Computed values

With DFT-r2SCAN, we obtain for Cu2SnO3 (Imm2) a conventional cell volume (Z = 2) of 155.6 Å³ and a volume per atom of 12.97 Å³.

Calculations on Co3RhIn4 (Im-3m) with DFT-r2SCAN yield a conventional cell volume (Z = 2) of 254.2 Å³ and a volume per atom of 15.89 Å³.

Calculations on V2Se3SH2 (Cm) with PET-OMAD-S+D3(BJ) (machine-learned potential) yield a conventional cell volume of 419.8 Å³ and a number of formula units Z of 4.

With MACE-MPA-0 (machine-learned potential), we obtain for SrCaGeO4 (Cmcm) a conventional cell volume of 358.4 Å³ and a number of formula units Z of 4.

Calculations on Sr2CoB2O6 (C2/m) with DFT-r2SCAN yield a conventional cell volume (22 atoms) of 250.9 Å³ and a volume per atom of 11.41 Å³.

Calculations on Au3Zn2 (I4/mmm) with DFT-r2SCAN yield a conventional cell volume of 160.1 Å³ and a number of formula units Z of 2.

With PET-OMat-S+D3(BJ) (machine-learned potential), we obtain for CdSnO2 (P4/nmm) a conventional cell volume (Z = 2) of 128.1 Å³.

With DFT-PBEsol, we obtain for HfCuPb (P63/mmc) a conventional cell volume (6 atoms) of 112.1 Å³ and a volume per atom of 18.68 Å³.

With SevenNet-l3i5 (machine-learned potential), we obtain for AgPb3 (Fm-3m) a conventional cell volume of 454.8 Å³ and a number of atoms in the cell of 16.

Calculations on ZrHf3O8 (C222) with DFT-PBEsol yield a conventional cell volume of 333.0 Å³ and a number of formula units Z of 2.

With DFT-PBEsol, we obtain for Mg3InLa2PtLi (Cm) a conventional cell volume (32 atoms) of 753.9 Å³.

Calculations on LaYAuGe (Amm2) with DFT-HSE06 yield a conventional cell volume of 208.3 Å³ and a number of formula units Z of 2.